DFT results

With DFT-r2SCAN, we obtain for ZrTi6Sb6 [P6/mmm, #191] an average interband ε₂ between 800 and 2500 nm of 35.

Calculations on RbCr(C2O4)2·2H2O [C2/m, #12] with DFT-HSE06 yield a theoretical minimum direct energy gap of 5.13 eV.

Calculations on YTiGe3 [P6_3/mmc, #194] with DFT-r2SCAN yield an electric field gradient Vzz at Y of 1.64 ×10²¹ V/m², a ηQ(Y) of 0.00, an electric field gradient Vzz at Ti of -3.48 ×10²¹ V/m², a ηQ(Ti) of 0.00, a magnitude of the Ti quadrupole coupling constant of 20.8 MHz and a highest zero-field quadrupole resonance frequency of the Ti nuclei of 4.45 MHz.

Calculations on Ca2Ir12P7 [P-3, #147] with DFT-r2SCAN yield a number of electrons in occupied 5d states per Ir atom of 7.9, an occupied Ir 5d band center relative to the Fermi level of -3.84 eV, a number of electrons in occupied 3p states per P atom of 3.5 and an occupied P 3p band center relative to the Fermi level of -6.37 eV.

With DFT-r2SCAN, we obtain for C14H14F3NO2 [P-1, #2] a r2SCAN gap without SOC of 4.54 eV.

With DFT-r2SCAN, we obtain for Zr2N2Se [Immm] a convex hull distance ΔE_hull of 53 meV atom⁻¹, a cohesive energy Ec of 6.54 eV atom⁻¹ and a ρ of 5.34 g/cm3.

With r2SCAN+rVV10, we obtain for CsBaF3 [R3c] a cell volume per atom of 24.1 Å^3/atom.

With r2SCAN+U+rVV10, we obtain for HgCrCl2 [C2/m, #12] an effective hole mass parallel to b of 0.70 m₀, a hole effective mass along [001] of 0.72 m₀ and an effective hole mass mh along the reciprocal axis a* of 28 m₀.